Calculated properties

[r2SCAN+U] triclinic magnesium manganese niobium oxide (Mg2MnNbO6) (space group P1): vibrational entropy S_vib at T = 50 K = 5 J/(mol K), vibrational entropy S_vib at T = 100 K = 27 J/(mol K), vibrational entropy S_vib at T = 200 K = 96 J/(mol K), vibrational entropy S_vib at T = 298 K = 162 J/(mol K), vibrational entropy S_vib at T = 600 K = 311 J/(mol K), vibrational entropy S_vib at T = 1000 K = 432 J/(mol K)
[r2SCAN+U] triclinic silver manganese fluoride (AgMnF6) (space group P-1): vibrational entropy S_vib at T = 50 K = 20.8 J/(mol K), vibrational entropy S_vib at T = 100 K = 59.2 J/(mol K), vibrational entropy S_vib at T = 200 K = 133.6 J/(mol K), vibrational entropy S_vib at T = 298 K = 193.6 J/(mol K), vibrational entropy S_vib at T = 600 K = 318.4 J/(mol K), vibrational entropy S_vib at T = 1000 K = 416.8 J/(mol K)
[DFT-PBEsol] monoclinic scandium tungsten nitride (ScWN3) (space group P2_1/m): wavenumber of the lowest-lying optical phonon at the Brillouin zone centre (negative if imaginary) = 84.54 cm^-1, orientation-averaged linear thermal expansion coefficient α_L(300 K) = 6.384 ppm/°C, mean Gruneisen parameter ⟨γ⟩ (300 K) = 0.717, isobaric heat capacity at 300 K = 89.75 J/(mol K), entropy (298.15 K) = 89.50 J/(mol K)
[DFT (r2SCAN)] tetragonal intermetallic Sc2RhPt (space group P4/mmm): E above hull = 20 meV per atom, cohesive energy = 5.97 eV per atom, N(E_F) = 0.47 per eV per atom, bare linear specific-heat coefficient γ_b = 4.40 mJ/(mol K²), crystallographic density D_x = 9.39 g/cm^3, spin-orbit-corrected formation energy per atom = -1.164 eV per atom